First-principles data

Formula; Symmetry; Theory; Result
La3MgZn2; P4/mmm; DFT-r2SCAN; "cell volume V (Z = 1) 168.3 Å³; volume per atom 28.05 Å³"
Cd3HgS2Se2; Pmm2; PET-OMat-S (machine-learned potential); "cell volume V 225.5 Å³; number of formula units Z 1; volume per atom 28.19 Å³"
FeTeS; Pmn21; DFT-PBEsol; cell volume V (6 atoms) 99.62 Å³
Ag2CdGeSe4; I-4; vdW-DF3-opt1; "cell volume V (Z = 2) 413.9 Å³; volume per atom 25.87 Å³"
In2HfWO7; Cm; DFT-PBEsol; "cell volume V (Z = 2) 342.2 Å³; volume per atom 15.55 Å³"
TaNb2N3; Cm; BEEF-vdW; cell volume V (Z = 2) 131.8 Å³
TaNi2Ag; P4/mmm; vdW-DF2; "cell volume V 63.66 Å³; number of atoms in the cell 4"
ScAgSn; P-62m; DFT-PBE; cell volume V (9 atoms) 197.3 Å³
FrSr2AtO6; R3; DFT-r2SCAN; "cell volume V (hexagonal axes) 575.1 Å³; number of atoms in the cell 30"
Ni3P2Cl2; C2/m; DFT-PBE; "cell volume V (14 atoms) 214.9 Å³; volume per atom 15.35 Å³"
VHfCN; P4/mmm; MS2; "cell volume V 42.09 Å³; number of atoms in the cell 4"
BaAl2; Fd-3m; DFT-r2SCAN; "cell volume V 616.5 Å³; number of atoms in the cell 24; volume per atom 25.69 Å³"